Ba2PaBi3 in Fddd by DFT-r2SCAN -> unit cell volume (96 atoms) 3862 Å³
SnGe5 in Imm2 by DFT-PBEsol -> unit cell volume (Z = 2) 296.0 Å³
Ba3TiO5 in I4/mcm by PET-OMAD-S (machine-learned potential) -> unit cell volume 620.7 Å³, number of formula units Z 4, volume per atom 17.24 Å³
CuBe3 in I4/mmm by DFT-r2SCAN -> unit cell volume (Z = 4) 140.3 Å³